Calculated properties

[PET-OMAD-S (machine-learned potential)] ordered In₀.₈Ga₀.₂Sb (Imm2, No. 44) (remark: without LO-TO splitting): top optical phonon = 197 cm-1
[DFT-r2SCAN] Ba3ZrNb2O9 (P-3m1) (remark: without LO-TO splitting): top optical phonon = 699 cm-1
[SOGGA] Ca1 Pt3 Sc2 (P4/mmm, No. 123) (remark: without LO-TO splitting): top optical phonon = 283 cm-1
[HISS] Au1 Ir2 Zn3 (Cmmm, No. 65) (remark: without LO-TO splitting): top optical phonon = 225 cm-1